First-principles data

CoPd₅Si₃ (space group No. 38) was studied in r2SCAN (remark: the magnetic order is undecided), where its largest local moment equals 1.63 Bohr magnetons and its energy gain of the FM state over the most stable alternative spin configuration equals -4 meV per magnetic atom. Within r2SCAN, CeHfAsO₆ (space group No. 149) (remark: the magnetic order is undecided) is found to have a largest local moment of 0.96 Bohr magnetons, a μ0M of 0.10 T and an energy gain of the FM state over the most stable alternative spin configuration of 0.0 meV per magnetic atom. FeAgAl₂ (space group No. 12) was studied in r2SCAN, where its largest local moment equals 2.38 Bohr magnetons, its μ0M equals 0.00 T, its absolute spin polarisation at the Fermi level equals 0.00 % and its energy gain of the FM state over the most stable alternative spin configuration equals -97 meV per magnetic atom. Within r2SCAN, Hf₆Co₈Be₁₅ (space group No. 225) is found to have a largest local moment of 0.62 Bohr magnetons, a μ0M of 0.15 T, an absolute spin polarisation at the Fermi level of 23 % and an energy gain of the FM state over the most stable alternative spin configuration of 4 meV per magnetic atom. CrTa₁₉Nb₄S₁₆ (space group No. 6) was studied in r²SCAN+rVV10, where its largest local moment equals 1.90 Bohr magnetons, its μ0M equals 0.00 T, its absolute spin polarisation at the Fermi level equals 0.00 % and its energy gain of the FM state over the most stable alternative spin configuration equals -7 meV per magnetic atom. YMoSe₃ (space group No. 12) was studied in r²SCAN+rVV10, where its largest local moment equals 0.89 Bohr magnetons and its μ0M equals 0.00 T. CaMgCoSnS₄ (space group No. 36) was studied in r2SCAN, where its largest local moment equals 2.22 Bohr magnetons, its μ0M equals 0.00 T and its energy gain of the FM state over the most stable alternative spin configuration equals -56 meV per magnetic atom. Within r2SCAN, Mg₂Mn₃Mo₅N₁₀ (space group No. 160) is found to have a largest local moment of 3.95 Bohr magnetons, a μ0M of 0.00 T and an energy gain of the FM state over the most stable alternative spin configuration of -159 meV per magnetic atom. Within r2SCAN, Pu₂Ni₂In (space group No. 127) is found to have a largest local moment of 4.63 Bohr magnetons, a μ0M of 0.00 T, an absolute spin polarisation at the Fermi level of 0.00 % and an energy gain of the FM state over the most stable alternative spin configuration of -34 meV per magnetic atom. Ta4Nb2Mn7 (space group R-3m) was studied in r2SCAN, where its largest local moment equals 2.84 Bohr magnetons, its μ0M equals 0.00 T and its absolute spin polarisation at the Fermi level equals 0.00 %. Within r2SCAN, Co₃NiPt₅ (space group No. 63) is found to have a largest local moment of 2.26 Bohr magnetons, a μ0M of 0.88 T, an absolute spin polarisation at the Fermi level of 53 % and an energy gain of the FM state over the most stable alternative spin configuration of 11 meV per magnetic atom. Within r2SCAN, BaTaAg (space group No. 164) (remark: the magnetic order is undecided) is found to have a largest local moment of 0.06 Bohr magnetons, a μ0M of 0.03 T and an absolute spin polarisation at the Fermi level of 7 %.